{"formula": "Ca₂Co₃O₈", "sg": "No. 2", "xc": "r²SCAN+U", "energy above hull [meV/atom]": 40, "density [g/cm³]": 4.43}